First-principles data

RbCu(BF4)2 [R-3] by HSE06 hybrid DFT => calculated VBM–CBM gap 4.3 eV
C<sub>38</sub>H<sub>22</sub> [P2<sub>1</sub>/c], at 2 gigapascals by DD-r2SCANH => calculated VBM–CBM gap 2.1 eV
ScHf<sub>2</sub>N<sub>3</sub> (10-10) surface [P-3m1], 8.2 Å thick film by SOGGA => calculated VBM–CBM gap 0.0 eV
Ag2CmO4 [C2/c] by HSE06 hybrid DFT => calculated VBM–CBM gap 1.2 eV